First-principles data

compound & symmetry & case & method & change of net moment [μB] \\
\hline
La2NiO3F2 & Cccm & neutral vacancy on the O sublattice, Wyckoff site 8h, x = 0, y = 0.23, z = 0.25, oxygen-rich growth & r2SCAN+U & 0.0 \\
BaLa2ZnS5 & I4/mcm & neutral vacancy on the Zn sublattice, Zn-rich conditions & r2SCAN & 0.0 \\
SrV3O7 & Pmmn & neutral vacancy on the O sublattice, Wyckoff position 2b (0.25, 0.75, 0.11), in the O-rich limit & r2SCAN+U & 2 \\
BaSn2S5 & Pccn & neutral Sn vacancy, Sn-rich & r2SCAN+rVV10 & 0.0 \\